crystal & space group & theory & result \\
\hline
NbMnRuSi & No. 216 & DFT (r2SCAN) & nearest neighbours (Mn–Si) 2.58 Å; nearest neighbours (Nb–Mn) 2.58 Å; nearest neighbours (Ru–Si) 2.58 Å \\
YMgSi & No. 62 & DFT (r2SCAN) & nearest neighbours (Mg–Si) 2.72 Å; nearest neighbours (Y–Si) 3.00 Å \\
FeCo$_{7}$Rh$_{2}$ & No. 2 & DFT (r2SCAN) & nearest neighbours (Co–Co) 2.49 Å; nearest neighbours (Co–Rh) 2.52 Å; nearest neighbours (Fe–Co) 2.54 Å \\
Sc$_{2}$Te$_{3}$ (scandium(III) telluride) & No. 70 & r²SCAN+rVV10 & nearest neighbours (Sc–Te) 2.90 Å \\
Cs$_{2}$KSc$_{3}$F$_{12}$ & No. 166 & DFT (r2SCAN) & nearest neighbours (Sc–F) 1.96 Å; nearest neighbours (K–F) 2.69 Å; nearest neighbours (Cs–F) 2.94 Å \\
NaSrTbCl$_{6}$ & No. 163 & r²SCAN+rVV10 & nearest neighbours (Tb–Cl) 2.65 Å; nearest neighbours (Na–Cl) 2.75 Å; nearest neighbours (Sr–Cl) 2.90 Å \\
Mg$_{2}$Rh & No. 62 & DFT (r2SCAN) & nearest neighbours (Mg–Rh) 2.65 Å \\
BaPd5Au7 & Imm2 & DFT (r2SCAN) & nearest neighbours (Pd–Au) 2.71 Å; nearest neighbours (Pd–Pd) 2.71 Å; nearest neighbours (Ba–Au) 3.19 Å \\
RbC$_{3}$O$_{3}$N$_{7}$ & No. 29 & DFT (r2SCAN) & nearest neighbours (O–N) 1.22 Å; nearest neighbours (C–N) 1.30 Å; nearest neighbours (N–N) 1.33 Å; nearest neighbours (Rb–O) 3.03 Å \\
CeMoBO$_{6}$ & No. 14 & r²SCAN+U & nearest neighbours (B–O) 1.33 Å; nearest neighbours (Mo–O) 1.75 Å; nearest neighbours (Ce–O) 2.42 Å \\
C$_{16}$H$_{28}$Cl$_{2}$N$_{4}$NiO$_{8}$ & No. 2 & r²SCAN+rVV10 & nearest neighbours (H–C) 1.08 Å; nearest neighbours (N–C) 1.28 Å; nearest neighbours (O–Cl) 1.45 Å; nearest neighbours (N–Ni) 1.87 Å \\
K$_{2}$Mg$_{2}$Ge$_{2}$O$_{7}$ & No. 162 & DFT (r2SCAN) & nearest neighbours (Ge–O) 1.75 Å; nearest neighbours (Mg–O) 2.11 Å; nearest neighbours (K–O) 2.80 Å \\
Sr$_{2}$Ir$_{4}$SnAs$_{3}$ & No. 115 & DFT (r2SCAN) & nearest neighbours (Ir–As) 2.44 Å; nearest neighbours (Ir–Sn) 2.59 Å; nearest neighbours (Sr–As) 3.27 Å \\
In$_{5}$As$_{3}$Se$_{3}$ & No. 25 & r²SCAN+rVV10 & nearest neighbours (In–Se) 2.53 Å; nearest neighbours (In–As) 2.61 Å \\
Ta$_{2}$GaN & No. 194 & DFT (r2SCAN) & nearest neighbours (Ta–N) 2.20 Å; nearest neighbours (Ta–Ga) 2.79 Å \\
Ca$_{5}$Pd$_{6}$In & No. 71 & DFT (r2SCAN) & nearest neighbours (Pd–In) 2.83 Å; nearest neighbours (Ca–Pd) 2.92 Å \\